Within r2SCAN, InIrMgPt [#216] is found to have an ε2^inter(3 eV) of 11 and an ε2^inter(5 eV) of 7.3. PdSn4 [P4/nbm] was studied in r2SCAN, where its ε2^inter(0.5 eV) equals 88, its ε2^inter(0.75 eV) equals 74, its ε2^inter(1 eV) equals 77, its ε2^inter(1.25 eV) equals 64, its ε2^inter(1.5 eV) equals 47 and its ε2^inter(2 eV) equals 24. Within r2SCAN, Al₅AsRu₆ [#71] is found to have an ε2^inter(0.5 eV) of 45, an ε2^inter(0.75 eV) of 15, an ε2^inter(1 eV) of 6.2, an ε2^inter(1.25 eV) of 3.6, an ε2^inter(1.5 eV) of 2.7 and an ε2^inter(2 eV) of 5.1. GdMgZn₂ [#225] was studied in r2SCAN, where its ε2^inter(3 eV) equals 13 and its ε2^inter(5 eV) equals 5.5. GeS₂Sc₆Te₃ [#12] was studied in r2SCAN, where its ε2^inter(0.5 eV) equals 31, its ε2^inter(0.75 eV) equals 8.8, its ε2^inter(1 eV) equals 4.3, its ε2^inter(1.25 eV) equals 6.0, its ε2^inter(1.5 eV) equals 13 and its ε2^inter(2 eV) equals 11. Within r²SCAN+rVV10, Ac₃NSn [#221] is found to have an ε2^inter(0.5 eV) of 11, an ε2^inter(0.75 eV) of 17, an ε2^inter(1 eV) of 25, an ε2^inter(1.25 eV) of 14, an ε2^inter(1.5 eV) of 11 and an ε2^inter(2 eV) of 17. Within r2SCAN, Au₂Sc₃Sn [#65] is found to have an ε2^inter(3 eV) of 12 and an ε2^inter(5 eV) of 9.8. RhS₂SeY₄ [#10] was studied in r2SCAN, where its ε2^inter(3 eV) equals 6.7 and its ε2^inter(5 eV) equals 7.9. Ca₂Co [#139] was studied in r2SCAN, where its ε2^inter(0.5 eV) equals 4.0, its ε2^inter(0.75 eV) equals 28, its ε2^inter(1 eV) equals 41, its ε2^inter(1.25 eV) equals 30, its ε2^inter(1.5 eV) equals 19 and its ε2^inter(2 eV) equals 13. Within r2SCAN, YZrCu4 [Pmmm] is found to have an ε2^inter(0.5 eV) of 91, an ε2^inter(0.75 eV) of 69, an ε2^inter(1 eV) of 50, an ε2^inter(1.25 eV) of 36, an ε2^inter(1.5 eV) of 27 and an ε2^inter(2 eV) of 11. AsHf₄Ir [#124] was studied in r2SCAN, where its ε2^inter(3 eV) equals 12 and its ε2^inter(5 eV) equals 12. LuPdZn [#189] was studied in r2SCAN, where its ε2^inter(0.5 eV) equals 135, its ε2^inter(0.75 eV) equals 80, its ε2^inter(1 eV) equals 36, its ε2^inter(1.25 eV) equals 28, its ε2^inter(1.5 eV) equals 19 and its ε2^inter(2 eV) equals 11. Within r2SCAN, Pt₅Rh₆Ta [#65] is found to have an ε2^inter(3 eV) of 21 and an ε2^inter(5 eV) of 5.9. Within r2SCAN, In₂Ti₃Zn [#123] is found to have an ε2^inter(3 eV) of 11 and an ε2^inter(5 eV) of 14. Within r2SCAN, CaCuIrLa [#38] is found to have an ε2^inter(0.5 eV) of 35, an ε2^inter(0.75 eV) of 35, an ε2^inter(1 eV) of 19, an ε2^inter(1.25 eV) of 19, an ε2^inter(1.5 eV) of 13 and an ε2^inter(2 eV) of 18. Within r2SCAN, Ca₂Pd₂Sr [#15] is found to have an ε2^inter(0.5 eV) of 65, an ε2^inter(0.75 eV) of 38, an ε2^inter(1 eV) of 29, an ε2^inter(1.25 eV) of 20, an ε2^inter(1.5 eV) of 15 and an ε2^inter(2 eV) of 7.8.